1. In4Sn3O12 (P1): r2SCAN (remark: without LO-TO splitting) maximum zone-center phonon frequency (no LO-TO splitting) 714 cm⁻¹
2. In2BiTe(001) surface (Cmcm, #63), 6.1 Å thick film: r2SCAN+D4 γ_surf 0.25 J m-2
3. AgBiO3 (C2/m, #12): r2SCAN Ag 4d partial density of states at the Fermi level per eV per Ag atom 0.22, Bi 6s partial density of states at the Fermi level per eV per Bi atom 0.003, Bi 6p partial density of states at the Fermi level per eV per Bi atom 0.001, O 2p partial density of states at the Fermi level per eV per O atom 0.046
4. Ir3B2 (Fdd2, #43), neutral boron vacancy, supercell of 30 atoms: HSE06 DOS near EF (about ±0.4 eV) 0.446 states/eV per atom
5. ordered BeTe0.75Se0.25(100) surface (P-4m2, #115), top layer Be2Te2, then Be2TeSe, from the bulk band edges: HSE06 surface electron affinity 3.18 eV
6. MgHfCu2 (P4/mmm, #123): r2SCAN volume per atom 16.2 Å3/atom
7. Ca2RhZn3 (R-3m, #166): r2SCAN electric field gradient (EFG) Vzz at calcium nuclei 1.21 ×10²¹ V/m², electric field gradient asymmetry η at the calcium nucleus 0.00, abs(CQ) for Ca 1.19 MHz, highest Ca NQR frequency 0.256 MHz, electric field gradient (EFG) Vzz at rhodium nuclei -2.81 ×10²¹ V/m², electric field gradient asymmetry η at the rhodium nucleus 0.00
8. U4Co7B6 (Im-3m, #229): r2SCAN maximum local magnetic moment 1.84 Bohr magnetons, Js 0.39 T, magnitude of the spin polarisation P at the Fermi energy 65 %, E(lowest non-FM order) − E(FM) 19.7 meV per magnetic atom
9. In3SeBr7 (P3m1, #156): r2SCAN+rVV10 energy above the hull (EAH) 14 meV per atom, crystal binding energy relative to isolated atoms 2.86 eV per atom, crystallographic density Dx 4.99 g/cm^3
10. half-Heusler LiInSi: HSE06 calculated energy band gap 0.53 eV
11. In2Ga2AlAs5 (I-4m2, #119), -1.6% equibiaxial strain in (001): PBEsol (remark: without LO-TO splitting) maximum zone-center phonon frequency (no LO-TO splitting) 369 cm⁻¹
12. Ti3NbGaGe7 (C2): r2SCAN shear modulus 96 GPa, Young modulus 230 GPa
13. AuAsSe (Pca21), at 600 K: r2SCAN+rVV10 κ_lat 3.6 W/m-K, isotope-pure lattice thermal conductivity (LTC) 3.6 W/m-K, lattice thermal conductivity at a grain size of 100 nm 2.5 W/m-K, lattice component of thermal diffusivity 2.1 mm²/s, isochoric heat capacity per unit volume 1.75 MJ/(m³ K), anharmonic linewidth/frequency (heat-capacity-weighted, %) 1.8
14. HfCr3C2N2 (C2/m, #12): r2SCAN volume per atom 9.3 Å3/atom
15. Cr8Mn (I4/mmm): r2SCAN mean Bader charge on chromium atoms 0.02 e, mean Bader charge on manganese atoms -0.13 e
16. HfZrNi2Au2Si4 (P-4m2), 1 + 1 superlattice: PBEsol+DMFT largest screened d-shell local moment in the paramagnetic phase 0.048 Bohr magnetons, largest instantaneous d-shell magnetic moment 0.937 Bohr magnetons, mass enhancement factor 1.077
17. tarbuttite (Zn2(PO4)(OH)): r2SCAN+rVV10 bulk modulus B 82 GPa
18. Ba3SnCl8 (I4/mmm, #139): r2SCAN+rVV10 shifted to the HSE06 gap refractive index extrapolated to infinite wavelength 1.84, ε∞ 3.37, real refractive index (589 nm) 1.88, birefringence in the long-wavelength limit 0.000, birefringence (λ = 589 nm) 0.001, V-number 27
19. Zn7SeTe6 (R3m, #160): HSE06 calculated minimum direct band gap 1.699 eV
20. Ag2CuTeS4 (I-4, #82): r2SCAN imaginary part of the interband dielectric function at 0.5 eV 11, imaginary part of the interband dielectric function at 0.75 eV 5.7, imaginary part of the interband dielectric function at 1 eV 5.3, imaginary part of the interband dielectric function at 1.25 eV 2.5, imaginary part of the interband dielectric function at 1.5 eV 5.2, imaginary part of the interband dielectric function at 2 eV 15
21. Y4PdAg3 (Pmm2, #25): r2SCAN single-crystal elastic constant C44 25.2 GPa, single-crystal elastic constant C55 2.9 GPa, single-crystal elastic constant C66 35.6 GPa
22. Ba3Mn2As2Te2 (I4/mmm), (107) surface: r2SCAN+rVV10 surface ionization potential (IP) 3.68 eV
23. Sc4Ir3 (R-3m), +1% uniaxial strain along [11-20]: PET-OMat-S (machine-learned potential) volume per atom 18.9 Å3/atom
24. a-Si0.6Ba0.4O1.6/Si3Ge interface: dielectric-dependent PBE0 (remark: a learned potential made the glass; this method failed its lab check) calculated band-gap energy of the gate insulator 7.304 eV